## alpha-GeTe in R3m, +1.8% shear strain between [11-20] and [1-100]
r²SCAN results
lowest optical phonon at the zone centre (negative if imaginary): 103.2 cm⁻¹
mean lattice thermal conductivity at 300 K: 3.349 W/(m K)
lattice thermal conductivity across the c axis at 300 K: 4.128 W/(m K)
lattice thermal conductivity along the c axis at 300 K: 1.792 W/(m K)
mean lattice thermal conductivity at 300 K with a single isotope of each element: 3.444 W/(m K)
lab value: GeTe (rhombohedral, R3m): thermal conductivity = 8 W/(m K) (300 K, total, p-type with high carrier concentration), thermal conductivity = 3.37 W/(m K) (polycrystal, 7.8e+20 carriers per cm³, 298 K, lattice part); unstrained GeTe (R3m): thermal conductivity = 5.9 W/(m K)

## PtCuO2 in R-3m
GGA-PBEsol results
lowest optical phonon at the zone centre (negative if imaginary): 150.1 cm⁻¹

## B5N2P2As in I-4m2, at 5 GPa
GFN1-xTB (tight binding) results
lowest optical phonon at the zone centre (negative if imaginary): 168.9 cm⁻¹

## CsCl-type RhIn, -0.8% biaxial strain in the (110) plane
PET-OMat-S (machine-learned potential) results
lowest optical phonon at the zone centre (negative if imaginary): 159.7 cm⁻¹

## CsCuF4 in P4/mmm
DFT-LDA results
lowest optical phonon at the zone centre (negative if imaginary): 61.65 cm⁻¹

## MoWGe4 in Cmmm
PET-OMat-S (machine-learned potential) results
lowest optical phonon at the zone centre (negative if imaginary): 120.3 cm⁻¹

## Zn4SnSe5 in I4/mmm
MACE-MPA-0 (machine-learned potential) results
lowest optical phonon at the zone centre (negative if imaginary): -54.95 cm⁻¹

## AgAlSn in F-43m
HSE results
lowest optical phonon at the zone centre (negative if imaginary): 142.5 cm⁻¹